Formula & Symmetry & Functional & Result \\
\hline
CdO$_{12}$Pu$_{4}$ & C2/m & r2SCAN+U & cadmium electric field gradient (V$_{zz}$) 25.4 ×10²¹ V/m²; EFG asymmetry parameter η at the Cd site 0.60 \\
OS$_{2}$Sr$_{3}$ & C2/c & r2SCAN & oxygen electric field gradient (V$_{zz}$) 0.79 ×10²¹ V/m²; EFG asymmetry parameter η at the O site 0.62; magnitude of e²qQ/h at the O site 0.490 MHz; frequency of the uppermost O NQR line 0.138 MHz; sulfur electric field gradient (V$_{zz}$) -1.41 ×10²¹ V/m²; EFG asymmetry parameter η at the S site 0.28 \\
Ag3NpF8 & I4/mmm & r2SCAN+U & fluorine electric field gradient (V$_{zz}$) 2.81 ×10²¹ V/m²; EFG asymmetry parameter η at the F site 0.03 \\
AcAuGa6 & P4/mmm & r2SCAN & actinium electric field gradient (V$_{zz}$) 4.19 ×10²¹ V/m²; EFG asymmetry parameter η at the Ac site 0.00 \\
Rb2AgVTe4 & Fddd & r2SCAN+rVV10 & rubidium electric field gradient (V$_{zz}$) 1.05 ×10²¹ V/m²; EFG asymmetry parameter η at the Rb site 0.45; magnitude of e²qQ/h at the Rb site 3.38 MHz; frequency of the uppermost Rb NQR line 1.75 MHz; silver electric field gradient (V$_{zz}$) -3.38 ×10²¹ V/m²; EFG asymmetry parameter η at the Ag site 0.24 \\
Pd$_{2}$Sb$_{3}$Sr$_{3}$ & Cmcm & r2SCAN+rVV10 & palladium electric field gradient (V$_{zz}$) 4.45 ×10²¹ V/m²; EFG asymmetry parameter η at the Pd site 0.62; magnitude of e²qQ/h at the Pd site 71.0 MHz; frequency of the uppermost Pd NQR line 20.0 MHz \\
La$_{2}$PPt$_{3}$ & Fmmm & r2SCAN & phosphorus electric field gradient (V$_{zz}$) -3.63 ×10²¹ V/m²; EFG asymmetry parameter η at the P site 0.00 \\
yttrium zirconate (Y$_{2}$Zr$_{2}$O$_{7}$) & C2/m & r2SCAN & yttrium electric field gradient (V$_{zz}$) -7.42 ×10²¹ V/m²; EFG asymmetry parameter η at the Y site 0.31; zirconium electric field gradient (V$_{zz}$) -4.06 ×10²¹ V/m²; EFG asymmetry parameter η at the Zr site 0.81; magnitude of e²qQ/h at the Zr site 17.3 MHz; frequency of the uppermost Zr NQR line 4.71 MHz \\
ScZrSn & P4/nmm & r2SCAN & scandium electric field gradient (V$_{zz}$) -2.56 ×10²¹ V/m²; EFG asymmetry parameter η at the Sc site 0.00; magnitude of e²qQ/h at the Sc site 13.6 MHz; frequency of the uppermost Sc NQR line 2.92 MHz; zirconium electric field gradient (V$_{zz}$) -0.82 ×10²¹ V/m²; EFG asymmetry parameter η at the Zr site 0.00 \\
BiIn$_{2}$MnS$_{6}$ & P$\bar{1}$ & r2SCAN & bismuth electric field gradient (V$_{zz}$) 11.4 ×10²¹ V/m²; EFG asymmetry parameter η at the Bi site 0.46; magnitude of e²qQ/h at the Bi site 117 MHz; frequency of the uppermost Bi NQR line 19.1 MHz; manganese electric field gradient (V$_{zz}$) -1.21 ×10²¹ V/m²; EFG asymmetry parameter η at the Mn site 0.43 \\
AgCa$_{2}$GeSi$_{2}$ & Fmmm & r2SCAN & silver electric field gradient (V$_{zz}$) 13.3 ×10²¹ V/m²; EFG asymmetry parameter η at the Ag site 0.32; germanium electric field gradient (V$_{zz}$) 4.28 ×10²¹ V/m²; EFG asymmetry parameter η at the Ge site 0.28; magnitude of e²qQ/h at the Ge site 20.3 MHz; frequency of the uppermost Ge NQR line 3.36 MHz \\
AlCu$_{2}$GaO$_{7}$Sr$_{2}$ & Ima2 & r2SCAN+U & aluminum electric field gradient (V$_{zz}$) -2.72 ×10²¹ V/m²; EFG asymmetry parameter η at the Al site 0.11; magnitude of e²qQ/h at the Al site 9.65 MHz; frequency of the uppermost Al NQR line 2.89 MHz \\